Formula & Space group & System & Functional & Remark & Result \\
\hline
Ag$_{7}$As$_{8}$CuO$_{32}$Sr$_{8}$ & No. 5 & - & r2SCANh & - & volume 15.0 Å³/atom \\
CsF$_{6}$K$_{2}$W & No. 14 & - & r2SCAN+U & - & site moments (W) 1.51 μB \\
AgAlBr$_{2}$Cl$_{2}$ & No. 1 & - & r2SCAN+rVV10 & - & energy above hull 32 meV/atom; cohesive energy 3.30 eV/atom; density 3.51 g/cm³ \\
Ga3Ge & Fm-3m & - & SCAN+rVV10 & - & volume 18.1 Å³/atom \\
CrO$_{2}$(100) [P4$_{2}$/mnm] on a HfZrO$_{4}$(110) [P-1] [baddeleyite (110)] substrate & - & - & r2SCAN+rVV10 & - & shortest distance across 1.84 Å; interface dipole 1.10 eV \\
RbNaAuBi & Ama2 & - & HSE06 hybrid DFT & - & lowest optical phonon at the zone centre (negative if imaginary) 29.25 cm⁻¹ \\
Cl$_{3}$Eu$_{6}$F$_{11}$ & No. 6 & - & r2SCAN meta-GGA & - & formation energy -3.89 eV/atom \\
CeMnO(AsO4) & C2/c & - & r2SCAN+U & - & electron mass (at 3° from c) 0.52 m_e; electron mass (along b) 0.56 m_e; electron mass (at 3° from the normal to the bc plane) 0.61 m_e \\
Sc4PtZnGa2 & R-3m & - & r2SCAN meta-GGA & - & shear modulus 45.2 GPa; Young's modulus 117 GPa; Poisson ratio 0.30; density 6.54 g/cm³; hydrostatic bulk modulus 96.7 GPa; universal anisotropy index 1.4 \\
CaFNSr & No. 160 & Co on the Ca site & DD-RSH-CAM & - & transition level above valence band (+2/+1) 0.21 eV; transition level below conduction band (+2/+1) 3.50 eV; transition level above valence band (+1/0) 1.63 eV; transition level below conduction band (+1/0) 2.09 eV; transition level above valence band (0/-1) 3.47 eV; transition level below conduction band (0/-1) 0.25 eV \\
a-Si$_{29.8}$Y$_{5.7}$Al$_{2.3}$O$_{43.6}$N$_{18.7}$ & - & - & a learned potential & - & density 3.015 g/cm³; number density 76.896 atoms/nm³; mean coordination of the cations 4.357 \\
AsB$_{4}$BiSb$_{2}$ & No. 38 & biaxial ε$_{∥}$ = -1.6%, (001) plane & WC & - & calculated band gap 0.31 eV \\
(0 0 1) La$_{6}$P$_{2}$Se$_{3}$Si surface & No. 12 & top layer half a plane of Si, then La & r2SCAN+rVV10 & - & surface energy 1.43 J/m2 \\
Au2Ag8Zn & - & (001) film, about 12 Å thick (on the ordered crystal's own axes), with Cd for the outermost Ag & DFT (PBEsol) & - & work function 4.18 eV \\
CaEuPb$_{2}$ & No. 123 & - & r2SCAN meta-GGA & - & mean Bader basin volume (Ca) 16.0 Å³; mean Bader basin volume (Eu) 22.8 Å³; mean Bader basin volume (Pb) 41.4 Å³ \\
C$_{3}$S$_{3}$Ti$_{4}$Zr$_{2}$ & No. 15 & - & r2SCAN meta-GGA & - & band centre from the Fermi level (filled shells, S 3p) -5.05 eV \\
half-Heusler NiSbSc & - & - & r2SCAN meta-GGA & - & band gap's slope at 300 K -0.18 meV/K; band gap's zero point shift -33 meV; band gap's shift at 300 K -68 meV; band gap's change from 0 to 300 K -35 meV; mean electronic permittivity 16.60 \\
(0 0 1) ferrielectric CIPS surface & - & - & r2SCAN+rVV10 & - & surface energy 0.16 J/m2 \\
AlIrMgZr & No. 216 & - & r2SCAN meta-GGA & - & lowest optical phonon at the zone centre (negative if imaginary) 150.8 cm⁻¹ \\
F$_{6}$InIr & No. 148 & - & PET-MAD-S 1.6 (machine-learned potential) & - & formation energy -2.14 eV/atom \\
wurtzite AlN & P63mc & Ti on Al's site next to interstitial H & HSE06 hybrid DFT & - & net spin moment (charge +2) 0 μB; net spin moment (charge 0) 0 μB; net spin moment (charge -1) 1 μB; net spin moment (charge -2) 2 μB \\
Ir$_{3}$MoRu$_{3}$Ti & No. 99 & in the unit cell of TiMoRu$_{3}$Ni$_{3}$ & mBEEF & - & density of states within about 0.2 eV of the Fermi level 0.663 states/eV per atom \\
ZnVP2O7 & P21/c & - & HSE06 hybrid DFT & - & calculated least direct gap 3.37 eV \\
Co$_{6}$NiPt$_{2}$Ti$_{3}$ & No. 12 & - & r2SCAN meta-GGA & doubtful & density 10.48 g/cm³; mean distance to the nearest neighbour 2.542 Å; lattice constant a 9.128 Å; lattice constant b 5.160 Å; lattice constant c 6.367 Å; β of the conventional cell 91.79 ° \\